Within r2SCAN, Ge4SiSn3 (space group P3m1) is found to have a unit cell volume of 215.2 Å³ and a number of formula units Z of 1.
Bi2S5 (space group Ama2) was studied in r2SCAN+rVV10, where its unit cell volume (Z = 4) equals 755.4 Å³.
Within PBEsol, C2GeW (space group P-4m2) is found to have a unit cell volume (Z = 1) of 50.68 Å³.
Within r2SCAN-L, Al4CeGa2Ir (space group P4/mmm) is found to have a unit cell volume of 146.1 Å³, a number of formula units Z of 1 and a volume per atom of 18.26 Å³.
CsTe (space group Pbam) was studied in PET-OMAD-S (machine-learned potential), where its unit cell volume equals 339.7 Å³, its number of atoms in the cell equals 8 and its volume per atom equals 42.47 Å³.
RuPd2 (space group P4/nmm) was studied in PBE, where its unit cell volume (Z = 2) equals 88.74 Å³.
Within r2SCAN, Al6Fe (space group Cmcm) is found to have a unit cell volume (Z = 4) of 410.5 Å³ and a volume per atom of 14.66 Å³.
Co2Ga2O9Tl2 (space group Pbam) was studied in PBE+U, where its unit cell volume equals 371.7 Å³ and its number of formula units Z equals 2.